compound; space group; functional; result
Sc2NbVO7; Cm; PET-OMat-S (machine-learned potential); conventional cell volume (Z = 2) 310.8 Å³
Ge3SSeTe; P3m1; DFT-PBEsol; conventional cell volume (Z = 1) 134.1 Å³
Y2ScMg; Imm2; DFT-r2SCAN; conventional cell volume (Z = 2) 226.8 Å³
LaI2Br; P-1; r²SCAN+rVV10; conventional cell volume (Z = 4) 584.2 Å³
Ni5CoS4; C2; DFT-PBEsol; "conventional cell volume 254.4 Å³; number of formula units Z 2"
La2Zr2O7; C2/m; MACE-MPA-0 (machine-learned potential); conventional cell volume (Z = 2) 411.8 Å³
CdGe3Te4; Pm; r²SCAN+rVV10; "conventional cell volume 217.4 Å³; number of atoms in the cell 8; volume per atom 27.18 Å³"
KIO3; R3c; DFT-r2SCAN; conventional cell volume (hexagonal axes, 30 atoms) 533.3 Å³
AgAu6Al; P4/mmm; DFT-r2SCAN; "conventional cell volume 136.8 Å³; number of atoms in the cell 8"
Pd4Ge; Cmmm; DFT-HSE06; conventional cell volume (Z = 2) 157.9 Å³
Na2FeTeO6; R3; r²SCAN+U; "conventional cell volume (hexagonal axes) 367.5 Å³; number of formula units Z 3"
K2Zn3SnAs4; Cm; r²SCAN+rVV10; conventional cell volume (20 atoms) 491.4 Å³